## C12H12CoN8O2 (space group P21/c)
r²SCAN+rVV10 shifted to the HSE06 gap results
long-wavelength index of refraction: 1.82
ε_inf: 3.30
real part of the complex refractive index at 589 nm: 1.86
long-wavelength refractive-index anisotropy: 0.425
Δn at 589 nm: 0.462
Abbe no.: 26

## ClCs₃I₂ (space group P-3m1)
r²SCAN shifted to the HSE06 gap + spin-orbit coupling results
long-wavelength index of refraction: 1.68
ε_inf: 2.81
real part of the complex refractive index at 589 nm: 1.71
long-wavelength refractive-index anisotropy: 0.008
Δn at 589 nm: 0.009
Abbe no.: 29

## FeMoO₇Sr₃ (space group I4mm)
r²SCAN+U shifted to the HSE06 gap results
long-wavelength index of refraction: 2.22
ε_inf: 4.95
real part of the complex refractive index at 589 nm: 2.40
long-wavelength refractive-index anisotropy: 0.066
Δn at 589 nm: 0.091
threshold energy for direct absorption of 1 per micrometer: 2.27 eV

## lutetium chloride (LuCl₃) (space group R-3)
r²SCAN+rVV10 shifted to the HSE06 gap results
long-wavelength index of refraction: 1.76
ε_inf: 3.10
real part of the complex refractive index at 589 nm: 1.79
long-wavelength refractive-index anisotropy: 0.028
Δn at 589 nm: 0.030
Abbe no.: 42

## AgF₁₁Sb₂ (space group I4/mcm)
r²SCAN shifted to the HSE06 gap results
long-wavelength index of refraction: 1.48
ε_inf: 2.18
real part of the complex refractive index at 589 nm: 1.49
long-wavelength refractive-index anisotropy: 0.003
Δn at 589 nm: 0.002
Abbe no.: 41

## Ba₄SrTe₅ (space group I4/mmm)
r²SCAN+rVV10 shifted to the HSE06 gap results
long-wavelength index of refraction: 2.33
ε_inf: 5.43
real part of the complex refractive index at 589 nm: 2.54
long-wavelength refractive-index anisotropy: 0.000
Δn at 589 nm: 0.000
threshold energy for direct absorption of 1 per micrometer: 2.68 eV

## Cl₅K₂Mn (space group I4mm)
r²SCAN+U+rVV10 shifted to the HSE06 gap results
long-wavelength index of refraction: 1.85
ε_inf: 3.42
real part of the complex refractive index at 589 nm: 2.42
long-wavelength refractive-index anisotropy: 0.224
Δn at 589 nm: 0.609
threshold energy for direct absorption of 1 per micrometer: 2.15 eV

## K₄O₅U (space group P-1)
r²SCAN shifted to the HSE06 gap results
long-wavelength index of refraction: 1.76
ε_inf: 3.11
real part of the complex refractive index at 589 nm: 1.80
long-wavelength refractive-index anisotropy: 0.054
Δn at 589 nm: 0.055
Abbe no.: 31

## Cl₂Fe₂O (space group Fddd)
r²SCAN+U shifted to the HSE06 gap results
long-wavelength index of refraction: 1.99
ε_inf: 3.96
real part of the complex refractive index at 589 nm: 2.04
long-wavelength refractive-index anisotropy: 0.035
Δn at 589 nm: 0.036
Abbe no.: 25

## HLi₂PSr (space group Cmcm)
r²SCAN shifted to the HSE06 gap results
long-wavelength index of refraction: 2.46
ε_inf: 6.05
real part of the complex refractive index at 589 nm: 2.70
long-wavelength refractive-index anisotropy: 0.123
Δn at 589 nm: 0.166
threshold energy for direct absorption of 1 per micrometer: 2.53 eV

## KLi₂O₄V (space group I-42m)
r²SCAN shifted to the HSE06 gap results
long-wavelength index of refraction: 1.82
ε_inf: 3.31
real part of the complex refractive index at 589 nm: 1.86
long-wavelength refractive-index anisotropy: 0.029
Δn at 589 nm: 0.031
Abbe no.: 32

## Y4N2S3 (space group Pnnm)
r²SCAN shifted to the HSE06 gap results
long-wavelength index of refraction: 2.45
ε_inf: 5.99
real part of the complex refractive index at 589 nm: 2.59
long-wavelength refractive-index anisotropy: 0.071
Δn at 589 nm: 0.098
threshold energy for direct absorption of 1 per micrometer: 2.61 eV

## MnO₆RbWY (space group P2₁)
r²SCAN+U shifted to the HSE06 gap results
long-wavelength index of refraction: 2.02
ε_inf: 4.08
real part of the complex refractive index at 589 nm: 2.08
long-wavelength refractive-index anisotropy: 0.090
Δn at 589 nm: 0.123
Abbe no.: 20

## IOPaTe (space group R3m)
r²SCAN+rVV10 shifted to the HSE06 gap results
long-wavelength index of refraction: 3.48
ε_inf: 12.1
real part of the complex refractive index at 589 nm: 3.29
long-wavelength refractive-index anisotropy: 0.153
Δn at 589 nm: 0.201
threshold energy for direct absorption of 1 per micrometer: 0.87 eV

## CdCl₉Mn₂Rb₃ (space group P-3m1)
r²SCAN+U+rVV10 shifted to the HSE06 gap results
long-wavelength index of refraction: 1.76
ε_inf: 3.09
real part of the complex refractive index at 589 nm: 1.79
long-wavelength refractive-index anisotropy: 0.000
Δn at 589 nm: 0.000
Abbe no.: 35

## Al₄BaSe₇ (space group Pmn2₁)
r²SCAN+rVV10 shifted to the HSE06 gap results
long-wavelength index of refraction: 2.35
ε_inf: 5.53
real part of the complex refractive index at 589 nm: 2.47
long-wavelength refractive-index anisotropy: 0.036
Δn at 589 nm: 0.041
Abbe no.: 16